## B36 N36 Ni1 (No. 12)
r2SCAN+rVV10 results
unit-cell volume (146 atoms): 1314 Å³

## Sr2YNbO6 (strontium yttrium niobate) (No. 14)
r2SCAN meta-GGA results
unit cell volume: 281.8 Å³
number of formula units Z: 2
volume per atom: 14.09 Å³